DFT results

[r2SCAN] ordered Mg0.5Cd0.5Zn2Rh4Si (space group I4/mmm, #139): conventional cell volume = 434.2 Å³, number of atoms in the cell = 32
[r2SCAN+U] double perovskite Ba2LuTaO6: conventional cell volume = 589.6 Å³, number of formula units Z = 4
[r2SCAN+SOC] Al3P2As (space group C222): conventional cell volume = 511.1 Å³, number of atoms in the cell = 24
[r2SCAN] Ga6Se (space group Pbcm, #57): conventional cell volume (Z = 8) = 1377 Å³
[PBEsol] Al6NP5 (space group Pmm2): conventional cell volume = 221.0 Å³, number of atoms in the cell = 12
[HSE06+D3(BJ)] Nb4TeS (space group Imma, #74): conventional cell volume = 443.7 Å³, number of formula units Z = 4
[r2SCAN+rVV10] AgCd2TaF6 (space group P-31m, #162): conventional cell volume (Z = 1) = 154.1 Å³
[r2SCAN+D3] Ta5Ge3 (space group I4/mcm, #140): conventional cell volume = 521.3 Å³, number of formula units Z = 4
[r2SCAN] cubic RuTe2: conventional cell volume = 266.8 Å³, number of atoms in the cell = 12
[r2SCAN+SOC] Fr2WOCl5 (space group I4mm, #107): conventional cell volume (18 atoms) = 565.4 Å³
[r2SCAN] AuIn2 (space group P63/mmc): conventional cell volume = 292.9 Å³, number of atoms in the cell = 12
[HISS] NaInO2 (space group I-42d, #122) (remark: doubtful: it relaxed to a cell whose proportions differ from the given one's by over 8%): conventional cell volume = 250.6 Å³, number of formula units Z = 4